- barium zirconium titanium nitride Ba2ZrTiN4 (#99), evaluated at temperature T = 600 K: r²SCAN κph 3.1 W/mK, isotopically pure κph 3.1 W/mK, polycrystalline lattice thermal conductivity (100 nm grain size) 2.4 W/mK, lattice thermal diffusivity (D_lat) 1.4 mm²/s, CV per unit volume 2.28 MJ/(m³ K), heat-capacity-weighted mean anharmonic linewidth relative to frequency (%) 4.2
- barium iron oxide Ba3Fe2O6 (#139), evaluated at temperature T = 300 K: r2SCAN+U κph ∥ a 5.7 W/mK, lattice thermal conductivity along the b axis 5.7 W/mK, κL along c 3.9 W/mK
- lanthanum gold oxide LaAuO2 (#71), evaluated at temperature T = 600 K: r²SCAN κph 4.5 W/mK, isotopically pure κph 4.5 W/mK, polycrystalline lattice thermal conductivity (100 nm grain size) 3.1 W/mK, lattice thermal diffusivity (D_lat) 2.1 mm²/s, CV per unit volume 2.12 MJ/(m³ K), heat-capacity-weighted mean anharmonic linewidth relative to frequency (%) 4.1
- Sr3Al2P4 (C2/c), at 300 K: r²SCAN κph ∥ a 2.7 W/mK, lattice thermal conductivity along the b axis 2.7 W/mK, κL along c 2.3 W/mK
- barium praseodymium zinc oxide BaPr2ZnO5 (#140), evaluated at temperature T = 600 K: r²SCAN κph ∥ a 1.7 W/mK, lattice thermal conductivity along the b axis 1.7 W/mK, κL along c 1.8 W/mK
- gallium aluminum oxide Ga2Al4O9 (#165), evaluated at temperature T = 300 K: r²SCAN κph 16 W/mK, isotopically pure κph 16 W/mK, polycrystalline lattice thermal conductivity (100 nm grain size) 8.4 W/mK, lattice thermal diffusivity (D_lat) 5.0 mm²/s, CV per unit volume 3.13 MJ/(m³ K), heat-capacity-weighted mean anharmonic linewidth relative to frequency (%) 1.1
- gold tin phosphide Au3SnP7 (#11), evaluated at temperature T = 600 K: r²SCAN κph 0.74 W/mK, isotopically pure κph 0.74 W/mK, polycrystalline lattice thermal conductivity (100 nm grain size) 0.60 W/mK, lattice thermal diffusivity (D_lat) 0.36 mm²/s, CV per unit volume 2.06 MJ/(m³ K), heat-capacity-weighted mean anharmonic linewidth relative to frequency (%) 5.3
- TaNbO5 (Cc), at 600 K: r²SCAN κph ∥ a 2.2 W/mK, lattice thermal conductivity along the b axis 1.8 W/mK, κL along c 1.4 W/mK
- yttrium palladium arsenide YPdAs (#62), evaluated at temperature T = 300 K: r²SCAN (remark: metallic, and in good metals electrons carry most of the heat; the lattice part leaves out scattering by electrons, so may be too high) κph 2.0 W/mK, isotopically pure κph 2.0 W/mK, polycrystalline lattice thermal conductivity (100 nm grain size) 1.5 W/mK, lattice thermal diffusivity (D_lat) 0.98 mm²/s, CV per unit volume 2.07 MJ/(m³ K), heat-capacity-weighted mean anharmonic linewidth relative to frequency (%) 2.3
- BaBe(PO4)F (#9), evaluated at temperature T = 600 K: r²SCAN κph ∥ a 1.1 W/mK, lattice thermal conductivity along the b axis 1.1 W/mK, κL along c 1.6 W/mK
- Sr4Mn3O10 (Cmce), at 300 K: r2SCAN+U κph 2.0 W/mK, isotopically pure κph 2.0 W/mK, polycrystalline lattice thermal conductivity (100 nm grain size) 1.8 W/mK, lattice thermal diffusivity (D_lat) 0.78 mm²/s, CV per unit volume 2.58 MJ/(m³ K), heat-capacity-weighted mean anharmonic linewidth relative to frequency (%) 3.2
- Pr4Si3S12 (R3c), at 300 K: r²SCAN κph 0.56 W/mK, isotopically pure κph 0.57 W/mK, polycrystalline lattice thermal conductivity (100 nm grain size) 0.52 W/mK, lattice thermal diffusivity (D_lat) 0.35 mm²/s, CV per unit volume 1.60 MJ/(m³ K), heat-capacity-weighted mean anharmonic linewidth relative to frequency (%) 3.2
- calcium tantalum nitride Ca2TaN3 (#36), evaluated at temperature T = 600 K: r²SCAN κph 7.1 W/mK, isotopically pure κph 7.1 W/mK, polycrystalline lattice thermal conductivity (100 nm grain size) 4.7 W/mK, lattice thermal diffusivity (D_lat) 3.0 mm²/s, CV per unit volume 2.36 MJ/(m³ K), heat-capacity-weighted mean anharmonic linewidth relative to frequency (%) 2.8
- manganese tin sulfide Mn2SnS4 (#65), evaluated at temperature T = 300 K: r²SCAN κph 2.7 W/mK, isotopically pure κph 2.7 W/mK, polycrystalline lattice thermal conductivity (100 nm grain size) 1.9 W/mK, lattice thermal diffusivity (D_lat) 1.4 mm²/s, CV per unit volume 1.90 MJ/(m³ K), heat-capacity-weighted mean anharmonic linewidth relative to frequency (%) 4.7
- magnesium aluminum chromium sulfide MgAlCrS4 (#74), evaluated at temperature T = 600 K: r²SCAN κph 6.9 W/mK, isotopically pure κph 6.9 W/mK, polycrystalline lattice thermal conductivity (100 nm grain size) 4.5 W/mK, lattice thermal diffusivity (D_lat) 3.2 mm²/s, CV per unit volume 2.12 MJ/(m³ K), heat-capacity-weighted mean anharmonic linewidth relative to frequency (%) 1.9
- barium neodymium scandium oxide BaNd2Sc2O7 (#136), evaluated at temperature T = 600 K: r²SCAN κph 2.3 W/mK, isotopically pure κph 2.3 W/mK, polycrystalline lattice thermal conductivity (100 nm grain size) 2.0 W/mK, lattice thermal diffusivity (D_lat) 0.85 mm²/s, CV per unit volume 2.75 MJ/(m³ K), heat-capacity-weighted mean anharmonic linewidth relative to frequency (%) 5.9